With PBE+U, we obtain for monoclinic VPu2CrO6 in #14 a unit cell volume of 236.8 Å³ and a number of atoms in the cell of 20.
With DFT-HSE06, we obtain for HfRh2Pd in P4/mmm a cell volume V (4 atoms) of 60.56 Å³.
With DFT-HSE06, we obtain for KAsO3 in C2221 a unit-cell volume (Z = 4) of 363.2 Å³.
Calculations on orthorhombic ZrHf2N in #65 with DFT (LDA) yield a cell volume V of 133.9 Å³, a number of atoms in the cell of 8 and a volume per atom of 16.74 Å³.
Calculations on orthorhombic SrIn2O4 (strontium indate) in #62 with BLYP yield a unit-cell volume (Z = 4) of 398.7 Å³.
With PET-MAD-S 1.6 (machine-learned potential), we obtain for monoclinic SnCdAg2Te3Se in #8 a unit cell volume of 518.6 Å³ and a number of atoms in the cell of 16.
With DFT-PBEsol, we obtain for CaAgAs in F-43m a conventional cell volume (Z = 4) of 270.1 Å³.
Calculations on orthorhombic TiCs4GeO6 in #36 with r2SCAN+rVV10 yield a cell volume (Z = 4) of 1033 Å³.
With DFT-r2SCAN, we obtain for monoclinic SnHg3Se2F6 in #12 a cell volume V (24 atoms) of 459.4 Å³.
Calculations on rhombohedral potassium iodate in #160 with BLYP yield a unit cell volume (hexagonal axes, Z = 3) of 308.1 Å³.
With r2SCAN+rVV10, we obtain for Au4S in P-1 a unit cell volume of 1634 Å³ and a number of atoms in the cell of 80.
With DFT-PBEsol, we obtain for Mg3ZnS4 in Cmmm a unit cell volume of 271.9 Å³, a number of formula units Z of 2 and a volume per atom of 16.99 Å³.
Calculations on monoclinic Ni8TaZr7As8 in #6 with DFT-r2SCAN yield a volume of the unit cell of 363.1 Å³ and a number of atoms in the cell of 24.
Calculations on orthorhombic TaNaN2 in #33 with DFT-r2SCAN yield a unit cell volume of 248.3 Å³ and a number of formula units Z of 4.
With r2SCAN+rVV10, we obtain for monoclinic Hg2PdAg2Cl8 in #12 a unit cell volume (Z = 2) of 649.0 Å³ and a volume per atom of 24.96 Å³.
Calculations on hexagonal Al3RuHf2 in #194 with SevenNet-0 (machine-learned potential) yield a volume of the conventional unit cell (12 atoms) of 201.9 Å³.